DFT results

Crystal  Space group  Functional  Calculated energy difference ΔE_g between the smallest direct and fundamental band gaps in TASK [eV]
hexagonal KZnCO3F  P-6c2  TASK  0.00